Computed values

formula	space group	functional	result
Mg4Rh2SnSi	P-6m2	r2SCAN	unscreened plasma energy of free electrons 5.08 eV; least unscreened plasma energy over polarisations 1.55 eV; lowest plasmon 14.61 eV; plasmonic quality −ε1/ε2 at 633 nm 0.08; sunlight absorbed by an opaque piece 44 %
AuZn12Ga6	R-3	r2SCAN	unscreened plasma energy of free electrons 4.52 eV; least unscreened plasma energy over polarisations 4.38 eV; lowest plasmon 12.66 eV; plasmonic quality −ε1/ε2 at 633 nm 0.75; sunlight absorbed by an opaque piece 21 %; daylight through a 10 nm film 12 %
Cu8In3Sn	R3m	r2SCAN	unscreened plasma energy of free electrons 5.67 eV; lowest plasmon 13.36 eV; plasmonic quality −ε1/ε2 at 633 nm 0.74; sunlight absorbed by an opaque piece 25 %; daylight through a 10 nm film 17 %; width of hyperbolic range 0.00 eV
CoPtTe4	C2/m	r2SCAN+rVV10	unscreened plasma energy of free electrons 4.03 eV; least unscreened plasma energy over polarisations 3.13 eV; lowest plasmon 18.98 eV; sunlight absorbed by an opaque piece 43 %; daylight through a 10 nm film 20 %; width of hyperbolic range 0.00 eV
Sr2AgGa	P21/m	r2SCAN	unscreened plasma energy of free electrons 2.70 eV; least unscreened plasma energy over polarisations 1.55 eV; lowest plasmon 9.56 eV; plasmonic quality −ε1/ε2 at 633 nm 0.52; sunlight absorbed by an opaque piece 41 %; daylight through a 10 nm film 46 %
ScZrPt2	Cmcm	r2SCAN	unscreened plasma energy of free electrons 4.06 eV; least unscreened plasma energy over polarisations 2.49 eV; lowest plasmon 13.19 eV; plasmonic quality −ε1/ε2 at 633 nm 0.20; sunlight absorbed by an opaque piece 42 %; daylight through a 10 nm film 31 %
Au4In3Sn3	Cm	r2SCAN	unscreened plasma energy of free electrons 5.59 eV; least unscreened plasma energy over polarisations 4.35 eV; lowest plasmon 11.95 eV; plasmonic quality −ε1/ε2 at 633 nm 1.0; sunlight absorbed by an opaque piece 23 %; daylight through a 10 nm film 17 %
MnP-type PdSi	-	r2SCAN	unscreened plasma energy of free electrons 5.46 eV; least unscreened plasma energy over polarisations 4.94 eV; lowest plasmon 19.69 eV; sunlight absorbed by an opaque piece 45 %; daylight through a 10 nm film 25 %; width of hyperbolic range 0.00 eV
BaZn4Ga2	Cmmm	r2SCAN	unscreened plasma energy of free electrons 5.86 eV; least unscreened plasma energy over polarisations 5.52 eV; lowest plasmon 11.50 eV; plasmonic quality −ε1/ε2 at 633 nm 0.05; sunlight absorbed by an opaque piece 34 %; daylight through a 10 nm film 15 %
GaCr4S8	F-43m	r2SCAN	unscreened plasma energy of free electrons 0.80 eV; lowest plasmon 20.60 eV; sunlight absorbed by an opaque piece 71 %; daylight through a 10 nm film 51 %; mean interband ε2 from 800 to 2500 nm 3.7
Y2MgPt4Ge3	P-4m2	r2SCAN	unscreened plasma energy of free electrons 4.19 eV; lowest plasmon 16.07 eV; plasmonic quality −ε1/ε2 at 633 nm 0.03; sunlight absorbed by an opaque piece 44 %; daylight through a 10 nm film 39 %; width of hyperbolic range 0.00 eV
Sr2Mg3Zn4	Cmce	r2SCAN	unscreened plasma energy of free electrons 3.69 eV; least unscreened plasma energy over polarisations 3.39 eV; lowest plasmon 10.80 eV; plasmonic quality −ε1/ε2 at 633 nm 1.2; sunlight absorbed by an opaque piece 26 %; daylight through a 10 nm film 31 %
MnRuAs	P-62m	r2SCAN	unscreened plasma energy of free electrons 2.90 eV; least unscreened plasma energy over polarisations 2.10 eV; lowest plasmon 21.60 eV; sunlight absorbed by an opaque piece 48 %; daylight through a 10 nm film 20 %; width of hyperbolic range 0.07 eV
NiAl2	I4/mmm	r2SCAN	unscreened plasma energy of free electrons 6.49 eV; least unscreened plasma energy over polarisations 5.54 eV; lowest plasmon 16.72 eV; plasmonic quality −ε1/ε2 at 633 nm 0.13; sunlight absorbed by an opaque piece 39 %; daylight through a 10 nm film 37 %
Sc2VAl3	R-3m	r2SCAN	unscreened plasma energy of free electrons 2.63 eV; least unscreened plasma energy over polarisations 1.22 eV; lowest plasmon 15.49 eV; sunlight absorbed by an opaque piece 44 %; daylight through a 10 nm film 20 %; width of hyperbolic range 0.00 eV
HfRuPtZn	F-43m	r2SCAN	unscreened plasma energy of free electrons 2.55 eV; lowest plasmon 15.00 eV; plasmonic quality −ε1/ε2 at 633 nm 0.08; sunlight absorbed by an opaque piece 45 %; daylight through a 10 nm film 31 %; mean interband ε2 from 800 to 2500 nm 44
HfNi2Zn	P63/mmc	r2SCAN	unscreened plasma energy of free electrons 4.76 eV; least unscreened plasma energy over polarisations 4.57 eV; lowest plasmon 14.53 eV; plasmonic quality −ε1/ε2 at 633 nm 0.29; sunlight absorbed by an opaque piece 40 %; daylight through a 10 nm film 32 %
Nb8Mo	I4/mmm	r2SCAN	unscreened plasma energy of free electrons 7.34 eV; least unscreened plasma energy over polarisations 6.88 eV; lowest plasmon 10.75 eV; plasmonic quality −ε1/ε2 at 633 nm 0.11; sunlight absorbed by an opaque piece 31 %; daylight through a 10 nm film 19 %
MgPtZn	P-62m	r2SCAN	unscreened plasma energy of free electrons 6.25 eV; least unscreened plasma energy over polarisations 5.94 eV; lowest plasmon 7.64 eV; plasmonic quality −ε1/ε2 at 633 nm 1.2; sunlight absorbed by an opaque piece 26 %; daylight through a 10 nm film 30 %
Sr2FeSnO6	Fm-3m	r2SCAN+U	unscreened plasma energy of free electrons 1.97 eV; sunlight absorbed by an opaque piece 74 %; daylight through a 10 nm film 87 %; mean interband ε2 from 800 to 2500 nm 7.9
ZrGa	I41/amd	r2SCAN	unscreened plasma energy of free electrons 3.25 eV; least unscreened plasma energy over polarisations 2.16 eV; lowest plasmon 15.89 eV; sunlight absorbed by an opaque piece 49 %; daylight through a 10 nm film 32 %; width of hyperbolic range 0.00 eV
V5W4Mn	P4/mmm	r2SCAN	unscreened plasma energy of free electrons 5.73 eV; least unscreened plasma energy over polarisations 4.27 eV; lowest plasmon 16.21 eV; sunlight absorbed by an opaque piece 36 %; daylight through a 10 nm film 18 %; width of hyperbolic range 0.00 eV
SrNiAl3	Pnma	r2SCAN	unscreened plasma energy of free electrons 3.43 eV; least unscreened plasma energy over polarisations 2.81 eV; lowest plasmon 13.64 eV; sunlight absorbed by an opaque piece 42 %; daylight through a 10 nm film 25 %; width of hyperbolic range 0.00 eV
MnPdAl2	P4/mmm	r2SCAN	unscreened plasma energy of free electrons 6.59 eV; least unscreened plasma energy over polarisations 6.19 eV; lowest plasmon 17.87 eV; sunlight absorbed by an opaque piece 41 %; daylight through a 10 nm film 39 %; width of hyperbolic range 0.00 eV
Zn7Ga4Al	P-3m1	r2SCAN	unscreened plasma energy of free electrons 10.27 eV; least unscreened plasma energy over polarisations 9.28 eV; lowest plasmon 13.38 eV; plasmonic quality −ε1/ε2 at 633 nm 1.7; sunlight absorbed by an opaque piece 12 %; daylight through a 10 nm film 11 %
BaMg3Sn2	C2/m	r2SCAN	unscreened plasma energy of free electrons 1.97 eV; least unscreened plasma energy over polarisations 1.61 eV; lowest plasmon 10.99 eV; sunlight absorbed by an opaque piece 48 %; daylight through a 10 nm film 19 %; width of hyperbolic range 0.00 eV
Sc8As3PSe3	R-3m	r2SCAN	unscreened plasma energy of free electrons 2.71 eV; lowest plasmon 17.72 eV; sunlight absorbed by an opaque piece 58 %; daylight through a 10 nm film 56 %; width of hyperbolic range 0.00 eV; mean interband ε2 from 800 to 2500 nm 16
TiPtCuGa	F-43m	r2SCAN	unscreened plasma energy of free electrons 1.92 eV; lowest plasmon 14.88 eV; interband onset 0.89 eV; sunlight absorbed by an opaque piece 47 %; daylight through a 10 nm film 26 %; mean interband ε2 from 800 to 2500 nm 21
Zr2PdGa3	Cm	r2SCAN	unscreened plasma energy of free electrons 3.37 eV; least unscreened plasma energy over polarisations 3.05 eV; lowest plasmon 14.86 eV; sunlight absorbed by an opaque piece 47 %; daylight through a 10 nm film 26 %; width of hyperbolic range 0.00 eV
Ca4InGe	C2/c	r2SCAN	unscreened plasma energy of free electrons 2.32 eV; least unscreened plasma energy over polarisations 0.43 eV; lowest plasmon 6.80 eV; plasmonic quality −ε1/ε2 at 633 nm 0.42; sunlight absorbed by an opaque piece 44 %; daylight through a 10 nm film 40 %
ZrTiZnAl	P4mm	r2SCAN	unscreened plasma energy of free electrons 3.83 eV; least unscreened plasma energy over polarisations 2.54 eV; lowest plasmon 15.94 eV; plasmonic quality −ε1/ε2 at 633 nm 0.04; sunlight absorbed by an opaque piece 42 %; daylight through a 10 nm film 26 %
Y3Ag	Pnma	r2SCAN	unscreened plasma energy of free electrons 1.35 eV; lowest plasmon 11.77 eV; plasmonic quality −ε1/ε2 at 633 nm 0.17; sunlight absorbed by an opaque piece 44 %; daylight through a 10 nm film 26 %; width of hyperbolic range 0.00 eV